Computed values

| Crystal | Symmetry | Method | Result |
|---|---|---|---|
| silver oxide (AgO) | P21/c | HSE06 | conventional cell volume 111.9 Å³; number of formula units Z 4 |
| Ca2HgN2 | I4/mmm | r2SCAN+rVV10 | conventional cell volume 168.8 Å³; number of atoms in the cell 10 |
| BaGa intermetallic | C2/m | r²SCAN | conventional cell volume (8 atoms) 314.4 Å³ |
| strontium zinc gallium sulfide (SrZnGa2S5) | Cm | r²SCAN | conventional cell volume (Z = 4) 830.9 Å³ |
| ZrHf3O4S2Te2 | P1 | MACE-MPA-0 (machine-learned potential) | conventional cell volume 201.3 Å³; number of atoms in the cell 12; volume per atom 16.78 Å³ |
| kalsilite (KAlSiO4) | P63 | HSE06 | conventional cell volume (14 atoms) 204.0 Å³ |
| GaBe2HgCuTe5 | C2221 | r2SCAN+rVV10 | conventional cell volume (Z = 4) 1057 Å³ |
| Ga2PAs | P-4m2 | PET-MAD-S 1.6 (machine-learned potential) | conventional cell volume 171.9 Å³; number of formula units Z 2 |
| Ga4P3As | P-43m | MACE-MPA-0 (machine-learned potential) | conventional cell volume 172.3 Å³; number of formula units Z 1; volume per atom 21.54 Å³ |
| barium molybdenum oxide (Ba3MoO6) | Fm-3m | r²SCAN | conventional cell volume 690.0 Å³; number of atoms in the cell 40 |
| strontium carbide (SrC3) | C2/m | r2SCAN+rVV10 | conventional cell volume 981.8 Å³; number of atoms in the cell 64; volume per atom 15.34 Å³ |
| NiLiZn5 intermetallic | P4/mmm | PBEsol | conventional cell volume (Z = 1) 97.71 Å³ |
| neodymium tungsten nitride (NdWN3) | Pna21 | r2SCANh | conventional cell volume 251.8 Å³; number of atoms in the cell 20 |
| barium neodymium indium oxide (BaNdInO4) | P21/c | r²SCAN | conventional cell volume 448.0 Å³; number of atoms in the cell 28 |
| Fe3GeTe | P-6m2 | r²SCAN | conventional cell volume (5 atoms) 80.30 Å³; volume per atom 16.06 Å³ |
| La4Ga2Al | R-3m | r2SCAN+SOC | conventional cell volume (hexagonal axes) 621.9 Å³; number of atoms in the cell 21; volume per atom 29.62 Å³ |